formula, space group, functional, result
wolframite-type indium orthotantalate, -, r2SCAN+rVV10, volume of the unit cell (Z = 2) 143.9 Å³
Al3 S6 Tm1, I422, r2SCAN meta-GGA, cell volume V (40 atoms) 884.8 Å³; volume per atom 22.12 Å³
Ag1 Au1 Fe4 Y6, I4/mmm, DFT (PBEsol), conventional cell volume 476.1 Å³; number of atoms in the cell 24
Ag2 F7 N1 O1, C2, r2SCAN+rVV10, unit cell volume (22 atoms) 338.1 Å³
Al2 B4 Mo1 Ni3, Cm, r2SCAN meta-GGA, unit-cell volume 196.1 Å³; number of atoms in the cell 20; volume per atom 9.803 Å³
Cd8 Se7 Te1, P3m1, PET-MAD-S 1.6+D3(BJ) (machine-learned potential), volume of the unit cell 465.5 Å³; number of formula units Z 1; volume per atom 29.09 Å³
Ag1 Ir2 S4, Fd-3m, r2SCAN meta-GGA, volume of the conventional unit cell (56 atoms) 1038 Å³
β′-CuZn, -, DFT (PBEsol), unit-cell volume 24.73 Å³; number of atoms in the cell 2
β-NbPd3, -, r2SCAN meta-GGA, volume of the conventional unit cell (Z = 6) 366.7 Å³
Lu2 O5 Zr1, Cmcm, r2SCAN+D3(BJ), unit-cell volume (32 atoms) 475.1 Å³
CaMg2Sb2, P-3m1, WC, volume of the unit cell 138.8 Å³; number of atoms in the cell 5; volume per atom 27.76 Å³
Hf1 Pt1 S4, P2/m, DFT-LDA, cell volume 114.7 Å³; number of formula units Z 1
Al4 Co2 Tc1, R-3m, r2SCAN meta-GGA, volume of the conventional unit cell (hexagonal axes) 285.4 Å³; number of formula units Z 3
SrCa3Ru4P4, I4mm, PET-OMat-S (machine-learned potential), volume of the conventional unit cell 529.5 Å³; number of formula units Z 2; volume per atom 22.06 Å³
SrCuTeO6, P-31c, r2SCAN meta-GGA, volume of the unit cell (18 atoms) 244.0 Å³
Au1 Mn1 Sn1, F-43m, PET-OMat-S (machine-learned potential), unit-cell volume 258.0 Å³; number of atoms in the cell 12